Simulation summary

At the r2SCAN+rVV10 level, a (0001)-oriented surface of Cs6K3AlSb4 (P63/mmc) (half a plane of Cs termination above Sb and, on the other side, half a plane of Cs termination above K3AlSb3) shows an average surface energy of 0.38 J/m², a height of occupied surface states above the valence-band maximum (VBM) of 0.18 eV, an E_CBM − ESS (lowest unoccupied surface state) of 0.63 eV and an isotropic part of the mean tensile surface stress of 0.2 N/m.